ordered In0.25Ga1.75O3 (P-1, triclinic), Pr-for-In substitution, in the growth that favours it most
functional: r2SCAN with HSE06 band edges
defect formation energy of the 0 charge state for E_F at the valence band edge: 1.50 eV

Tc3Pd (P63/mmc)
functional: r2SCAN
maximum ρλ over the transport axes: 13.9 ×10⁻¹⁶ Ω m²

Y17Mg11Pt8 (Pmmm)
functional: r2SCAN
Fermi-level density of states: 0.73 per eV per atom

AlB4N5 (R3m), external pressure of 15 GPa
functional: r2SCAN
lowest q = 0 optical phonon frequency ν_opt (minus sign if imaginary): 179.9 cm-1
direction-averaged lattice contribution to the thermal conductivity at 300 K: 253.8 W m-1 K-1
κ_ph(300 K) perpendicular to the c axis: 332.0 W m-1 K-1
directionally averaged lattice thermal conductivity at 300 K without isotope scattering: 317.5 W m-1 K-1

Ti4RhZn (P4/mmm)
functional: r2SCAN
absorption cross section per particle volume (C_abs/V) for a small sphere immersed in water, 400 to 700 nm: 14 μm²/μm³
absorption cross section per particle volume (C_abs/V) for a small sphere immersed in water, 700 to 1350 nm: 4.0 μm²/μm³

AlBNP (P3m1), under uniaxial strain of -1% in the [1-100] direction
functional: SCAN
energy relative to the unstrained structure: 1.387 meV per atom
tension-positive uniaxial stress: -3.774 GPa

Sr2PtAl (R3m)
functional: r2SCAN+rVV10
maximum ρλ over the transport axes: 25.1 ×10⁻¹⁶ Ω m²

AlVO(BO3) (P21/c)
functional: r2SCAN+U
calculated smallest valence-to-conduction band separation at the same k-point: 2.50 eV

Bi4GeTe7 (P-3m1)
functional: r2SCAN
bulk modulus B_0: 22 GPa

ScAuAg(100) surface (P4/nmm), 8.8-Å-thick slab
functional: r2SCAN
density of states N(E) averaged over approximately E_F ± 0.2 eV: 0.544 states/eV per atom

inverse Heusler Fe2CoGa
functional: r2SCAN
Fe 3d PDOS at E_F (states/eV/Fe atom): 0.71
Co 3d PDOS at E_F (states/eV/Co atom): 0.89
Ga 4s PDOS at E_F (states/eV/Ga atom): 0.038
Ga 4p PDOS at E_F (states/eV/Ga atom): 0.24

KTh2Se6 (Immm)
functional: r2SCAN+rVV10
Fermi-level density of states: 0.080 per eV per atom